{"formula": "HfO2", "sg": "P42/nmc", "case": "(101) surface, 14.6 Å film", "experimental value": "HfO2 (phase not stated): surface electron affinity 2.7 eV", "xc": "HISS+SOC", "surface electron affinity (EA) [eV]": 1.66}
{"formula": "Sr4SnN4", "sg": "P2_1/c", "case": "temperature: 300", "xc": "Boltzmann equation in the hybrid HSE06", "orientationally averaged κ_ph at T = 300 K from the BTE with HSE06 force constants [W m⁻¹ K⁻¹]": 2.28, "smallest eigenvalue of the HSE06 κ_l tensor at 300 K [W m⁻¹ K⁻¹]": 2.15, "anisotropy factor κ_lat(max)/κ_lat(min) at T = 300 K from the BTE with the HSE06 hybrid functional": 1.17, "phonon ⟨Γ/ω⟩ at 300 K (HSE06, BTE) [%]": 2.63, "wave-like tunneling fraction of κ_L at 300 K from the Boltzmann transport equation with HSE06 [%]": 17.41}
{"formula": "LiSi2B", "sg": "P42/nmc", "xc": "r2SCAN+SOC", "intrinsic carrier concentration at 900 K [cm^-3]": 3.5e+16}
{"formula": "Y2ScRhAl3Si2", "sg": "Amm2", "xc": "DFT (r2SCAN)", "Rh–Al nearest-neighbor distance [Å]": 2.60, "Al–Si nearest-neighbor distance [Å]": 2.62, "Sc–Rh nearest-neighbor distance [Å]": 2.73, "Y–Rh nearest-neighbor distance [Å]": 2.88}